Formula; Space group; Theory; Largest ωLO among the polar modes [cm⁻¹]
InGaO3 II; -; r²SCAN; 667
augelite (Al2(PO4)(OH)3); -; r²SCAN; 3730
Na2SnO3; C2/c; r²SCAN; 605
Na2PdO3; C2/m; r²SCAN; 599
BaGdCl5; C2/c; r2SCAN+rVV10 and HSE06; 288
double perovskite Cs2NaBiF6; -; r²SCAN; 389
MgScON; P4/mmm; r²SCAN; 714
Zn2P2Se6; R-3; r2SCAN and r2SCAN+rVV10; 450
Nd2O2Te; I4/mmm; r²SCAN; 537
SnGe2F8; C2/m; r2SCAN and r2SCAN+rVV10; 622
Ba3Se2S; C2/c; r2SCAN and r2SCAN+rVV10; 221
BaAl2GeS6; P1; r²SCAN; 505
LaSnF7; P21/c; r²SCAN; 632